DFT results

LDA gives ScInGa2O6 (No. 146) a unit cell volume (hexagonal axes) of 318.5 Å³, a number of atoms in the cell of 30 and a volume per atom of 10.62 Å³. r2SCAN predicts that nickel monoboride (No. 141) has a cell volume (16 atoms) of 126.6 Å³.